DFT results

At the r2SCAN meta-GGA level, Fr2HoAgF6 in Fm-3m shows a volume of 20 Å3/atom. At the r²SCAN+rVV10 level, Sb₂O₂BrCl in P4mm, no. 99 shows an n-type DOS effective mass of 0.42 mₑ, an effective conduction band density of states (300 K) of 6.9e+18 per cm³, a CB1–CB2 separation of 0.37 eV, a mh* of 0.92 mₑ, a hole density-of-states effective mass of 3.0 mₑ and a Nv at 300 K of 1.3e+20 per cm³. At the r2SCAN meta-GGA level, LaCo₂Al₅ in Immm, no. 71 shows a Fermi-level DOS projected onto La 5d orbitals (per eV per La atom) of 0.48, a Fermi-level DOS projected onto La 4f orbitals (per eV per La atom) of 0.096, a Fermi-level DOS projected onto Co 3d orbitals (per eV per Co atom) of 0.94 and a Fermi-level DOS projected onto Al 3p orbitals (per eV per Al atom) of 0.27. At the r2SCAN meta-GGA level, Sr₃MgIn₂ in Cmmm, no. 65 shows a Drude plasma frequency of 4.68 eV, an rms electron group velocity at EF of 6.71 ×10⁵ m/s, a ρ0λ product of 15.6 ×10⁻¹⁶ Ω m², a minimum plasma frequency of 4.48 eV, a Drude plasma energy (maximum over directions) of 4.86 eV and an electrical resistivity times electron mean free path (ρ·λ) for transport along the best axis of 14.8 ×10⁻¹⁶ Ω m². At the r2SCAN meta-GGA level, Nb₆NiRh in Pm3̄, no. 200 shows a volume of 17 Å3/atom. According to r²SCAN+rVV10, BaAgPuS₃ in Cmcm, no. 63 has an energy separation between the spin-up and spin-down valence band maxima of 1.37 eV and an onset of opposite-spin states above the bottom of the conduction band of 0.66 eV. At the r²SCAN+rVV10 level, C₉H₃BrOS₂ in P1̄, no. 2 shows a number of electrons in occupied 3p states per S atom of 3.7, a normalized first moment of the occupied S 3p projected density of states about the VBM of -3.71 eV, a number of electrons in occupied 4p states per Br atom of 5.0 and a normalized first moment of the occupied Br 4p projected density of states about the VBM of -2.87 eV. According to r2SCAN meta-GGA, Pd₁₄PtZn in Amm2, no. 38 has a magnetic moment of 0.3 μB/atom.